Co3Be2B [#63]; r2SCAN, harmonic, at constant volume; harmonic heat capacity at 298 K by r2SCAN 113.4 J/(mol K)
Y3MgCu4 [#166]; DFT-r2SCAN; energy above hull 52 meV/atom; cohesive energy 3.89 eV/atom; states at Fermi level 0.61 per eV per atom; unenhanced Sommerfeld coefficient 11.52 mJ/(mol K²); density 5.79 g/cm³
Ag5Al3 [#1]; DFT-r2SCAN; energy above hull 25 meV/atom; cohesive energy 3.17 eV/atom; states at Fermi level 0.23 per eV per atom; unenhanced Sommerfeld coefficient 4.24 mJ/(mol K²); density 7.85 g/cm³
Co2HfAl [Fm-3m]; DFT-r2SCAN; vibrational entropy (50 K) 5.6 J/(mol K); vibrational entropy (100 K) 27.2 J/(mol K); vibrational entropy (200 K) 74.0 J/(mol K); vibrational entropy (298 K) 108.4 J/(mol K); vibrational entropy (600 K) 174.8 J/(mol K); vibrational entropy (1000 K) 224.8 J/(mol K)